compound; symmetry; method; formation energy [eV/atom]
AcURu₂; R3̄m; r²SCAN; -0.37